Calculated properties

| compound | symmetry | functional | result |
|---|---|---|---|
| Na4Bi3VSe8 | R-3m, rhombohedral | r²SCAN+rVV10 | nearest neighbours (V–Se) 2.67 Å; nearest neighbours (Bi–Se) 2.92 Å; nearest neighbours (Na–Se) 2.94 Å |
| Cs2NaGeCl5 | Cmc21, orthorhombic | r²SCAN+rVV10 | nearest neighbours (Ge–Cl) 2.38 Å; nearest neighbours (Na–Cl) 2.63 Å; nearest neighbours (Cs–Cl) 3.40 Å |
| V2As | Cmce, orthorhombic | r2SCAN | nearest neighbours (V–As) 2.50 Å |
| La2CuPdO6 | R-3 | r2SCAN | nearest neighbours (Cu–O) 2.00 Å; nearest neighbours (Pd–O) 2.02 Å; nearest neighbours (La–O) 2.40 Å |